Simulation summary

[r²SCAN] In7AsSb6 in R3m: unit cell volume (hexagonal axes, Z = 3) = 1439 Å³, volume per atom = 34.25 Å³
[r²SCAN] Hg3MoTe2 in P-6m2: unit cell volume = 169.7 Å³, number of formula units Z = 1
[r²SCAN] SrAgGa2 in Cmcm: unit cell volume = 351.7 Å³, number of formula units Z = 4
[PBE] Zr3Ti2Ga3 in P6_3/mcm: cell volume V = 300.6 Å³, number of atoms in the cell = 16
[r²SCAN] Ti5MnPt6 in Immm: volume of the conventional unit cell (24 atoms) = 366.0 Å³
[r²SCANh] GaScAl2N4 in I-4m2: unit-cell volume = 150.2 Å³, number of formula units Z = 2
[r²SCAN] Ca3Ga9Al2 in Immm: volume of the conventional unit cell = 545.2 Å³, number of formula units Z = 2
[WC] elemental silicon (Si): unit cell volume (8 atoms) = 160.4 Å³
[r²SCAN+rVV10] Ag2GeSeS2 in Cc: unit cell volume (Z = 4) = 548.9 Å³, volume per atom = 22.87 Å³
[r²SCAN] Ag2HgSiS2Se2 in Fmm2: volume of the conventional unit cell (32 atoms) = 772.0 Å³, volume per atom = 24.13 Å³
[PET-MAD-S 1.6+D3(BJ) (machine-learned potential)] K2AgVS4 in Fddd: unit-cell volume (Z = 8) = 1602 Å³
[r²SCAN] hexagonal cadmium(II) selenide: cell volume V (Z = 2) = 115.7 Å³, volume per atom = 28.93 Å³
[r²SCAN] YCu2Ge in Cmcm: unit cell volume = 268.2 Å³, number of atoms in the cell = 16, volume per atom = 16.76 Å³
[r²SCAN+D4] Y4As2Se3 in P-3m1: unit-cell volume (9 atoms) = 242.5 Å³
[r²SCAN+D3(BJ)] Pt5PdTe6S6 in Cm: cell volume = 788.3 Å³, number of atoms in the cell = 36, volume per atom = 21.90 Å³
[PBEsol] palladium (Pd): unit cell volume (4 atoms) = 58.24 Å³